DFT results

BiCaF2Sr in I4mm was studied in r2SCAN, where its permittivity at 633 nm (ε1) equals -0.83 and its permittivity at 633 nm (ε2) equals 0.31.